Task: estimate the EAM (force field) result for Ag2Al in Fmmm (remark: doubtful: it relaxed to a cell whose proportions differ from the given one's by over 8%).
Answer: cell volume 210.0 Å³, number of atoms in the cell 12 and volume per atom 17.50 Å³

Q: What does MACE-MPA-0 (machine-learned potential) give for HgAlN3O6 in No. 146?
A: The cell volume (hexagonal axes) is 809.6 Å³ and the number of atoms in the cell is 33.

Q: What does DFT (LDA) give for HfTaCu intermetallic in No. 123?
A: The unit cell volume is 99.20 Å³ and the number of atoms in the cell is 6.

Task: estimate the DFT-PBEsol result for Ni3Fe intermetallic in No. 139.
Answer: conventional cell volume (8 atoms) 84.74 Å³